First-principles data

When AgHg2GaS4 (space group I-42m) (+2% biaxial strain parallel to (001)) is calculated with PET-OMat-S (machine-learned potential), the min. optical phonon freq. at Γ (imag. as negative) is 27.95 1/cm.